DFT results

Task: estimate the r2SCAN result for LaCuW2O8 (space group P-1).
Answer: ΔE_hull 26 meV atom⁻¹, cohesive energy (E_coh) 6.33 eV per atom, theoretical density 6.93 g/cc and formation energy per atom including spin-orbit coupling -2.445 eV per atom

Task: estimate the r2SCAN result for KNpV2O8 (space group C2/m).
Answer: ΔE_hull 24 meV atom⁻¹, cohesive energy (E_coh) 5.85 eV per atom, theoretical density 3.98 g/cc and formation energy per atom including spin-orbit coupling -2.755 eV per atom

Q: What does r2SCAN give for Na6PbO5 (space group I4mm)?
A: The ΔE_hull is 0.0 meV atom⁻¹, the cohesive energy (E_coh) is 3.39 eV per atom, the theoretical density is 4.30 g/cc and the formation energy per atom including spin-orbit coupling is -1.415 eV per atom.

Task: estimate the r2SCAN result for yttrium pyrogermanate (space group C2/m).
Answer: ΔE_hull 23 meV atom⁻¹, cohesive energy (E_coh) 6.09 eV per atom and theoretical density 4.66 g/cc

Q: What does r2SCAN give for Li2CuF6 (space group Pnnm)?
A: The ΔE_hull is 24 meV atom⁻¹, the cohesive energy (E_coh) is 3.53 eV per atom and the theoretical density is 3.31 g/cc.

Q: What does r2SCAN+U give for CsCoRuF6 (space group P-1)?
A: The ΔE_hull is 30 meV atom⁻¹ and the theoretical density is 4.66 g/cc.

Q: What does r2SCAN+rVV10 give for Pb2TcBr8 (space group C2/m)?
A: The ΔE_hull is 31 meV atom⁻¹, the cohesive energy (E_coh) is 3.05 eV per atom, the theoretical density is 5.23 g/cc and the formation energy per atom including spin-orbit coupling is -0.753 eV per atom.

Q: What does r2SCAN+rVV10 give for CsAsS (space group C2/m)?
A: The ΔE_hull is 50 meV atom⁻¹, the cohesive energy (E_coh) is 3.16 eV per atom and the theoretical density is 4.10 g/cc.

Q: What does r2SCAN+rVV10 give for C13H12AgN3S2 (space group P-1)?
A: The ΔE_hull is 231 meV atom⁻¹, the cohesive energy (E_coh) is 4.88 eV per atom and the theoretical density is 1.93 g/cc.

Q: What does r2SCAN+rVV10 give for KLiPaTe3 (space group Cmcm)?
A: The ΔE_hull is 0.0 meV atom⁻¹, the cohesive energy (E_coh) is 4.02 eV per atom, the theoretical density is 5.50 g/cc and the formation energy per atom including spin-orbit coupling is -1.200 eV per atom.

Task: estimate the r2SCAN+U result for Ba2CuZnCr2F14 (space group C2/c).
Answer: ΔE_hull 16 meV atom⁻¹ and theoretical density 4.95 g/cc

Task: estimate the r2SCAN+rVV10 result for C12H10N4 (space group P21/c).
Answer: ΔE_hull 278 meV atom⁻¹, cohesive energy (E_coh) 5.11 eV per atom and theoretical density 1.40 g/cc